## hexagonal Ag3Au2Ca3 (P-62m, no. 189)
r2SCAN results
elastic tensor component C11: 89.8 GPa
elastic tensor component C12: 41.6 GPa
elastic tensor component C13: 44.0 GPa
elastic tensor component C33: 68.2 GPa
elastic tensor component C44: 28.4 GPa

## Sr3Pd (Cmcm)
r2SCAN+rVV10 results
elastic tensor component C44: 6.9 GPa
elastic tensor component C55: 14.0 GPa
elastic tensor component C66: 12.9 GPa

## LaMg3Sn2 (C2/m)
r2SCAN results
elastic tensor component C44: 20.7 GPa
elastic tensor component C55: 18.1 GPa
elastic tensor component C66: 25.3 GPa
elastic tensor component C15: -7.3 GPa
elastic tensor component C25: 11.3 GPa
elastic tensor component C35: 2.2 GPa

## C2H9GeNO (Pnma)
r2SCAN+rVV10 results
elastic tensor component C11: 15.8 GPa
elastic tensor component C12: 4.1 GPa
elastic tensor component C13: 7.0 GPa
elastic tensor component C22: 17.0 GPa
elastic tensor component C23: 3.1 GPa
elastic tensor component C33: 14.9 GPa

## orthorhombic B4RuU (Cmmm, no. 65)
r2SCAN results
elastic tensor component C44: 224 GPa
elastic tensor component C55: 163 GPa
elastic tensor component C66: 193 GPa

## monoclinic F5Mn3O (C2/m, no. 12)
r2SCAN+U results
elastic tensor component C44: 24.2 GPa
elastic tensor component C55: 55.4 GPa
elastic tensor component C66: 22.8 GPa
elastic tensor component C15: 4.0 GPa
elastic tensor component C25: 30.2 GPa
elastic tensor component C35: 7.0 GPa

## cubic InLaMgSr (F-43m, no. 216)
r2SCAN results
elastic tensor component C11: 49.7 GPa
elastic tensor component C12: 27.7 GPa
elastic tensor component C44: 32.4 GPa

## orthorhombic Co2Sb2ScV (Pmn2_1, no. 31)
r2SCAN results
elastic tensor component C11: 242 GPa
elastic tensor component C12: 99.1 GPa
elastic tensor component C13: 74.8 GPa
elastic tensor component C22: 234 GPa
elastic tensor component C23: 76.8 GPa
elastic tensor component C33: 264 GPa

## tetragonal potassium ozonide (I4/mcm, no. 140)
r2SCAN results
elastic tensor component C11: 43.1 GPa
elastic tensor component C12: 14.6 GPa
elastic tensor component C13: 12.3 GPa
elastic tensor component C33: 36.8 GPa
elastic tensor component C44: 8.5 GPa
elastic tensor component C66: 10.8 GPa

## orthorhombic Fe2InZr2 (Cmmm, no. 65)
r2SCAN results
elastic tensor component C11: 124 GPa
elastic tensor component C12: 91.2 GPa
elastic tensor component C13: 97.2 GPa
elastic tensor component C22: 193 GPa
elastic tensor component C23: 67.3 GPa
elastic tensor component C33: 143 GPa

## Mg2CoGa (P63/mmc)
r2SCAN results
elastic tensor component C11: 136 GPa
elastic tensor component C12: 65.8 GPa
elastic tensor component C13: 40.3 GPa
elastic tensor component C33: 87.6 GPa
elastic tensor component C44: 51.2 GPa

## KAu(N3)4 (C2/c)
r2SCAN results
elastic tensor component C11: 21.8 GPa
elastic tensor component C12: 13.7 GPa
elastic tensor component C13: 10.2 GPa
elastic tensor component C22: 36.6 GPa
elastic tensor component C23: 13.0 GPa
elastic tensor component C33: 18.8 GPa

## orthorhombic GaNOZn (Pmc2_1, no. 26)
r2SCAN results
elastic tensor component C44: 47.8 GPa
elastic tensor component C55: 60.2 GPa
elastic tensor component C66: 67.1 GPa

## tetragonal B2GaIr5Mg2 (P4/mbm, no. 127)
r2SCAN results
elastic tensor component C11: 382 GPa
elastic tensor component C12: 167 GPa
elastic tensor component C13: 139 GPa
elastic tensor component C33: 483 GPa
elastic tensor component C44: 111 GPa
elastic tensor component C66: 117 GPa

## RhIr3Si2 (Pmc21)
r2SCAN results
elastic tensor component C11: 456 GPa
elastic tensor component C12: 238 GPa
elastic tensor component C13: 212 GPa
elastic tensor component C22: 410 GPa
elastic tensor component C23: 249 GPa
elastic tensor component C33: 338 GPa

## monoclinic Ga3Ir2Sr2 (C2/m, no. 12)
r2SCAN results
elastic tensor component C44: 76.6 GPa
elastic tensor component C55: 36.5 GPa
elastic tensor component C66: 28.4 GPa
elastic tensor component C15: -8.0 GPa
elastic tensor component C25: 12.3 GPa
elastic tensor component C35: 26.1 GPa

## Mg4In7Sn (P-1)
r2SCAN results
elastic tensor component C45: -0.1 GPa
elastic tensor component C46: 0.3 GPa
elastic tensor component C56: -1.9 GPa

## tetragonal Ni5Pt3 (P4/mmm, no. 123)
r2SCAN results
elastic tensor component C11: 365 GPa
elastic tensor component C12: 153 GPa
elastic tensor component C13: 194 GPa
elastic tensor component C33: 259 GPa
elastic tensor component C44: 138 GPa
elastic tensor component C66: 87.9 GPa

## trigonal Ac2O2Se (P-3m1, no. 164)
r2SCAN results
elastic tensor component C11: 142 GPa
elastic tensor component C12: 63.2 GPa
elastic tensor component C13: 59.0 GPa
elastic tensor component C33: 150 GPa
elastic tensor component C44: 55.0 GPa
elastic tensor component C14: -7.6 GPa

## orthorhombic CuHfNiRh (Pmmm, no. 47)
r2SCAN results
elastic tensor component C44: 113 GPa
elastic tensor component C55: 115 GPa
elastic tensor component C66: 85.6 GPa

## triclinic C7H14N4O5S (P1, no. 1)
r2SCAN+rVV10 results
elastic tensor component C11: 41.4 GPa
elastic tensor component C12: 29.3 GPa
elastic tensor component C13: 14.4 GPa
elastic tensor component C22: 37.7 GPa
elastic tensor component C23: 19.9 GPa
elastic tensor component C33: 38.6 GPa

## SmCr2Si2 (I4/mmm)
r2SCAN results
elastic tensor component C11: 158 GPa
elastic tensor component C12: 71.7 GPa
elastic tensor component C13: 56.4 GPa
elastic tensor component C33: 210 GPa
elastic tensor component C44: 90.7 GPa
elastic tensor component C66: 74.7 GPa

## majindeite (Mg2Mo3O8)
r2SCAN+U results
elastic tensor component C11: 359 GPa
elastic tensor component C12: 134 GPa
elastic tensor component C13: 104 GPa
elastic tensor component C33: 245 GPa
elastic tensor component C44: 60.6 GPa

## B2 BeTi
r2SCAN results
elastic tensor component C11: 192 GPa
elastic tensor component C12: 99.6 GPa
elastic tensor component C44: 123 GPa

## hexagonal AuRh2Zn3Zr3 (P-62m, no. 189)
r2SCAN results
elastic tensor component C11: 219 GPa
elastic tensor component C12: 113 GPa
elastic tensor component C13: 127 GPa
elastic tensor component C33: 161 GPa
elastic tensor component C44: 64.3 GPa

## monoclinic S6SiZn4 (Cc, no. 9)
r2SCAN results
elastic tensor component C11: 109 GPa
elastic tensor component C12: 35.5 GPa
elastic tensor component C13: 28.6 GPa
elastic tensor component C22: 103 GPa
elastic tensor component C23: 29.5 GPa
elastic tensor component C33: 110 GPa

## monoclinic AgLaSe4Sr2 (P2/m, no. 10)
r2SCAN+rVV10 results
elastic tensor component C11: 77.0 GPa
elastic tensor component C12: 33.6 GPa
elastic tensor component C13: 41.9 GPa
elastic tensor component C22: 91.1 GPa
elastic tensor component C23: 37.3 GPa
elastic tensor component C33: 82.0 GPa

## triclinic Ag3CN3O6S (P-1, no. 2)
r2SCAN results
elastic tensor component C24: 7.0 GPa
elastic tensor component C25: 1.5 GPa
elastic tensor component C26: 2.9 GPa
elastic tensor component C34: 10.6 GPa
elastic tensor component C35: -0.2 GPa
elastic tensor component C36: 0.7 GPa

## MgNa2O12Si5 clinopyroxene
r2SCAN results
elastic tensor component C44: 93.1 GPa
elastic tensor component C55: 74.6 GPa
elastic tensor component C66: 69.5 GPa
elastic tensor component C15: -33.3 GPa
elastic tensor component C25: -7.5 GPa
elastic tensor component C35: -2.8 GPa

## cubic PRh6Y2 (Fm-3m, no. 225)
r2SCAN results
elastic tensor component C11: 272 GPa
elastic tensor component C12: 138 GPa
elastic tensor component C44: 52.4 GPa

## tetragonal Ag6AlMg2 (P4_2/mnm, no. 136)
r2SCAN results
elastic tensor component C11: 150 GPa
elastic tensor component C12: 50.5 GPa
elastic tensor component C13: 76.1 GPa
elastic tensor component C33: 118 GPa
elastic tensor component C44: 38.4 GPa
elastic tensor component C66: 17.0 GPa

## Y4CoRh (C2/c)
r2SCAN results
elastic tensor component C44: 14.5 GPa
elastic tensor component C55: 26.5 GPa
elastic tensor component C66: 4.1 GPa
elastic tensor component C15: 3.3 GPa
elastic tensor component C25: 12.2 GPa
elastic tensor component C35: 1.7 GPa